DFT results

Task: estimate the HSE12s result for CdHgMgTe4Zn in Pmm2 (uniaxially strained by +2% along [010]).
Answer: computed smallest direct gap 1.504 eV

Task: estimate the HSE result for OSc6Sn2 in Fm-3m.
Answer: density of states within about 0.2 eV of the Fermi level 0.955 states/eV per atom

Task: estimate the HSE result for La3Mg3NiPd2 in P-62m (biaxially strained by -1% in the (10-10) plane).
Answer: volume 23.5 Å³/atom

Task: estimate the r²SCAN result for Sc2TeS in R3m.
Answer: density 4.91 g/cm³, energy above competing phases 41 meV/atom, cohesive energy 5.04 eV/atom and states at Fermi level 0.12 per eV per atom

Task: estimate the r²SCAN result for Er2Co2Al in Immm (remark: 4f moments left out).
Answer: magnetic moment 0.00 μB/atom

Task: estimate the PET-MAD-S 1.6 (machine-learned potential) result for Au5Cu3 in I4mm.
Answer: formation energy -0.02 eV/atom

Task: estimate the r2SCAN+U result for Cu4O9P2 in P-1.
Answer: Curie Weiss temperature -27 K

Task: estimate the r2SCAN+rVV10 result for I2Sn3Te2 in C2/m.
Answer: electron density of states mass 0.55 m_e, effective density of conduction states at 300 K 1e+19 per cm³, distance to the next conduction band 0.12 eV, hole mass 0.18 m_e, hole density of states mass 0.55 m_e and effective density of valence states at 300 K 1e+19 per cm³

Q: What does r²SCAN give for Ga5Rh6Sc in Cmmm?
A: The electrons per atom (filled shells, Ga 4p) is 2.1 and the band centre from the Fermi level (filled shells, Ga 4p) is -4.61 eV.

Q: What does r²SCAN give for HfN4YZr2 in R3m?
A: The formation energy is -1.95 eV/atom.

Q: What does GGA-PBEsol give for AgCuSnTe3 in P21/m?
A: The density of states within about 0.4 eV of the Fermi level is 0.443 states/eV per atom.

Q: What does r2SCAN with HSE06 band edges give for the O self-interstitial in Bi2GeO5 in Cmc21 (remark: further charges may be stable)?
A: The transition level above valence band (+2/0) is 0.74 eV, the transition level below conduction band (+2/0) is 3.02 eV, the transition level above valence band (0/-2) is 1.32 eV and the transition level below conduction band (0/-2) is 2.44 eV.